Simulation summary

Calculations on Y3Pd2Ga7 (Cmmm) with r2SCAN meta-GGA yield an interband ε2 (0.5 eV) of 44, an interband ε2 (0.75 eV) of 45, an interband ε2 (1 eV) of 42, an interband ε2 (1.25 eV) of 41, an interband ε2 (1.5 eV) of 35 and an interband ε2 (2 eV) of 19.

Calculations on Cu3Ag (I4/mmm, No. 139) (with the lattice vectors of Cu3In) with mBEEF yield a density of states within about 0.2 eV of the Fermi level of 0.310 states/eV per atom.